Computed values

When C12A7 (#82) is calculated with optB88-vdW, the cell volume V is 1733 Å³ and the number of formula units Z is 2. When NaLaRuH6 (F-43m) is calculated with LAK, the cell volume V is 397.5 Å³ and the number of formula units Z is 4. We ran r2SCAN on BaSr3Ge2 (Pmc21) and found that its cell volume V is 421.3 Å³ and its number of formula units Z is 2. We ran r2SCAN on Zn2SeTe (#31) and found that its cell volume V is 204.3 Å³, its number of formula units Z is 2 and its volume per atom is 25.54 Å³. We ran PBE+U on CsNiSnF7 (Cmcm) and found that its cell volume V is 621.6 Å³, its number of formula units Z is 4 and its volume per atom is 15.54 Å³. When antifluorite potassium selenide is calculated with r2SCAN+rVV10, the cell volume V (Z = 4) is 443.9 Å³. We ran r2SCAN+rVV10 on KTbS2 (R-3m) and found that its cell volume V (hexagonal axes) is 307.6 Å³ and its number of formula units Z is 3. When Ca2In2S5 (#164) is calculated with r2SCAN, the cell volume V is 229.6 Å³ and the number of formula units Z is 1.